Computed values

| Crystal | Space group | System | Functional | E_ord (MLIP-CE) [meV per atom] |
|---|---|---|---|---|
| Mg₃W₂Mo₃N₁₀ | R3m | pair: Mo W | PET-MAD, in a cluster expansion on structures that the potential relaxed and DFT didn't | 6 |